We ran r2SCAN+rVV10 on WMoTe4 (P-6m2) and found that its M_tot is 0.00 μB per formula unit.